monoclinic ordered SrSn₀.₅Ge₀.₅ [P2₁/m] was studied in r2SCAN meta-GGA, where its ωp equals 2.57 eV, its root-mean-square Fermi velocity equals 5.10 ×10⁵ m/s, its interconnect figure of merit ρλ equals 40.1 ×10⁻¹⁶ Ω m², its plasma frequency along the direction where it is lowest equals 1.67 eV, its plasma frequency along the direction where it is highest equals 3.23 eV and its ρ × λ (best axis) equals 26.4 ×10⁻¹⁶ Ω m².
monoclinic CrFe₅Ni₆ [C2/m] was studied in r2SCAN meta-GGA, where its ωp equals 3.81 eV, its root-mean-square Fermi velocity equals 3.31 ×10⁵ m/s, its interconnect figure of merit ρλ equals 14.3 ×10⁻¹⁶ Ω m², its plasma frequency along the direction where it is lowest equals 3.62 eV, its plasma frequency along the direction where it is highest equals 4.01 eV and its ρ × λ (best axis) equals 13.1 ×10⁻¹⁶ Ω m².